Calculated properties

Crystal & Space group & Method & Result \\
\hline
Ga3B17N18 & Amm2 & HSE & conventional cell volume 1344 Å³; number of formula units Z 2 \\
Hf2Rh5Pt & Pbam & r²SCAN & unit-cell volume (16 atoms) 242.6 Å³ \\